Simulation summary

When Al4RhCaSi2 (space group P4/mmm) is calculated with LDA, the unit cell volume is 137.2 Å³ and the number of formula units Z is 1.
We ran HSE06 on BiHgBaNa (space group F-43m) and found that its unit cell volume (16 atoms) is 542.8 Å³ and its volume per atom is 33.92 Å³.
We ran r2SCAN on Sr3PCl3 (space group Pm-3m) and found that its unit cell volume is 219.0 Å³, its number of atoms in the cell is 7 and its volume per atom is 31.28 Å³.
We ran CHGNet 0.3.0 (machine-learned potential) on face-centered cubic Ta and found that its unit cell volume is 75.24 Å³, its number of atoms in the cell is 4 and its volume per atom is 18.81 Å³.
When MgS2 (space group R-3m) is calculated with HSE06, the unit cell volume (hexagonal axes) is 184.5 Å³ and the number of formula units Z is 3.
When Al5InAs6 (space group C2) is calculated with r²SCAN+D4, the unit cell volume is 563.2 Å³, the number of formula units Z is 2 and the volume per atom is 23.47 Å³.
We ran r2SCAN on Al2BaS4 (space group I422) and found that its unit cell volume (14 atoms) is 359.4 Å³.
When FeNiHf2O6 (space group R3) is calculated with SevenNet-0 (machine-learned potential), the unit cell volume (hexagonal axes, 30 atoms) is 355.8 Å³.
When AuZn (space group P-6m2) is calculated with PBEsol, the unit cell volume is 35.97 Å³ and the number of atoms in the cell is 2.
When Ti3Lu4O12 (space group P-1) is calculated with r2SCAN, the unit cell volume (19 atoms) is 222.1 Å³ and the volume per atom is 11.69 Å³.
When Zn2C2P3N (space group Cc) is calculated with PBEsol, the unit cell volume (Z = 4) is 635.9 Å³.
When Pd2Nb (space group Immm) is calculated with optB88-vdW, the unit cell volume (Z = 2) is 95.55 Å³.
When W2CO (space group P-6m2) is calculated with PBE, the unit cell volume is 44.00 Å³ and the number of formula units Z is 1.
We ran HSE03 on Fe2CuAgO4 (space group P-6m2) (remark: doubtful: the run may have ended in a false, metastable or unconverged electronic or spin state) and found that its unit cell volume (8 atoms) is 85.86 Å³ and its volume per atom is 10.73 Å³.
When Sn8AuPd (space group C222) is calculated with PET-OMAD-S (machine-learned potential), the unit cell volume is 482.6 Å³ and the number of atoms in the cell is 20.
When SnCu2LaGe (space group I4mm) is calculated with PET-OMat-S (machine-learned potential), the unit cell volume (Z = 2) is 201.1 Å³.